Computed values

We ran r²SCAN + SOC on Cr3Se2S2 in No. 12 and found that its magnetic anisotropy constant is 0.058 MJ/m³, its magnetic anisotropy energy is 0.016 meV per magnetic atom, its magnetic anisotropy field is 0.16 T, its magnetic hardness parameter is 0.31, its bound on the energy product is 94 kJ/m³ and its spin magnetisation is 0.88 T.
We ran r²SCAN + SOC on Sn2CrF6 in No. 2 and found that its magnetic anisotropy constant is 0.44 MJ/m³ and its magnetic anisotropy energy is 0.38 meV per magnetic atom.
When Ni7Co2Y3 in No. 166 is calculated with r²SCAN + SOC, the magnetic anisotropy constant is 1.57 MJ/m³, the magnetic anisotropy energy is 0.84 meV per magnetic atom, the magnetic anisotropy field is 13 T, the magnetic hardness parameter is 4.45, the bound on the energy product is 20 kJ/m³ and the spin magnetisation is 0.32 T.
When Al4AuCo3 in No. 123 is calculated with r²SCAN + SOC, the magnetic anisotropy constant is -0.68 MJ/m³, the magnetic anisotropy energy is -0.14 meV per magnetic atom and the spin magnetisation is 0.29 T.
When NbFeTe3 in No. 11 is calculated with r²SCAN + SOC, the magnetic anisotropy constant is 0.20 MJ/m³ and the magnetic anisotropy energy is 0.16 meV per magnetic atom.
We ran r²SCAN + SOC on ordered W0.5Mo0.5Mn2 in No. 216 and found that its magnetic anisotropy constant is 3.51 MJ/m³ and its magnetic anisotropy energy is 0.44 meV per magnetic atom.
We ran r²SCAN + SOC on Ir3MnZr2Si4 in No. 115 and found that its magnetic anisotropy constant is -2.62 MJ/m³ and its magnetic anisotropy energy is -2.6 meV per magnetic atom.
We ran r²SCAN + SOC on ScMn3Cs2F12 in No. 166 and found that its magnetic anisotropy constant is 0.23 MJ/m³, its magnetic anisotropy energy is 0.15 meV per magnetic atom, its magnetic hardness parameter is 1.02, its bound on the energy product is 56 kJ/m³ and its spin magnetisation is 0.53 T.
When Rh2CrIn in I4/mmm is calculated with r²SCAN + SOC, the magnetic anisotropy constant is 0.92 MJ/m³ and the magnetic anisotropy energy is 0.35 meV per magnetic atom.
When barium manganese trioxide in No. 187 is calculated with r²SCAN + SOC, the magnetic anisotropy constant is -0.21 MJ/m³ and the magnetic anisotropy energy is -0.085 meV per magnetic atom.
When MnNiCuSe3 in No. 11 is calculated with r²SCAN + SOC, the magnetic anisotropy constant is 0.37 MJ/m³, the magnetic anisotropy energy is 0.13 meV per magnetic atom, the magnetic anisotropy field is 3.7 T, the magnetic hardness parameter is 2.75, the bound on the energy product is 12 kJ/m³ and the spin magnetisation is 0.25 T.
When Mo2MnO8 in No. 2 is calculated with r²SCAN + SOC, the magnetic anisotropy constant is 0.088 MJ/m³ and the magnetic anisotropy energy is 0.076 meV per magnetic atom.
We ran r²SCAN + SOC on Co5Si in C2/m and found that its magnetic anisotropy constant is 0.41 MJ/m³, its magnetic anisotropy energy is 0.033 meV per magnetic atom, its magnetic anisotropy field is 0.68 T, its magnetic hardness parameter is 0.47, its bound on the energy product is 449 kJ/m³ and its spin magnetisation is 1.51 T.
When Ga6VY2 in No. 164 is calculated with r²SCAN + SOC, the magnetic anisotropy constant is 0.13 MJ/m³ and the magnetic anisotropy energy is 0.13 meV per magnetic atom.
When Fe2La2C3 in No. 12 is calculated with r²SCAN + SOC, the magnetic anisotropy constant is 0.54 MJ/m³ and the magnetic anisotropy energy is 0.18 meV per magnetic atom.
We ran r²SCAN + SOC on Fe2FrF6 in No. 141 and found that its magnetic anisotropy constant is 1.21 MJ/m³ and its magnetic anisotropy energy is 0.55 meV per magnetic atom.